First-principles data

| formula | symmetry | system | theory | remark | lattice constant a [Å] | change in volume [%] |
|---|---|---|---|---|---|---|
| CO2 | #136 | at 1 GPa | HSE06+D3 | doubtful: two programs disagree under rVV10 | 4.187 | -9.598 |